First-principles data

BaSrCa2Ti4O12 [I4/mmm] / DFT (PBE) / unit cell volume 486.0 Å³ / number of formula units Z 2 / volume per atom 12.15 Å³
aluminum niobium oxide AlNbO₄ [Cmmm] / DFT (r2SCAN) / unit cell volume 123.8 Å³ / number of atoms in the cell 12
intermetallic V₂MoRu [Fm3̄m] / DFT (r2SCAN) / conventional cell volume 220.0 Å³ / number of atoms in the cell 16
YLiOTe [P4/nmm] / r2SCANh / unit cell volume (Z = 2) 154.6 Å³
CeCO [C2/m] / optPBE-vdW / volume of the unit cell 183.3 Å³ / number of atoms in the cell 12
Au / SevenNet-0 (machine-learned potential) / volume of the unit cell 72.58 Å³ / number of atoms in the cell 4 / volume per atom 18.14 Å³
copper niobium oxide CuNbO₃ [C2/m] / AM05 / unit cell volume (20 atoms) 304.7 Å³ / volume per atom 15.23 Å³
intermetallic Sc₃Co₆ZnIn₂ [C2/m] / DFT (PBEsol) / unit cell volume 330.8 Å³ / number of formula units Z 2
Mg₄PbSeTe₄ [I4/mmm] / PET-MAD-S 1.6 (machine-learned potential) / volume of the conventional unit cell (Z = 2) 540.3 Å³
strontium lead telluride Sr₅PbTe₆ [P3̄1m] / hybrid DFT (HSE06) / unit cell volume 451.1 Å³ / number of atoms in the cell 12 / volume per atom 37.59 Å³
indium gallium phosphide InGa₂P₃ [P3m1] / r2SCAN+rVV10 / conventional cell volume 131.0 Å³ / number of atoms in the cell 6 / volume per atom 21.84 Å³
TiSnSSe₃ [Pm] / BEEF-vdW / cell volume V 160.0 Å³ / number of formula units Z 1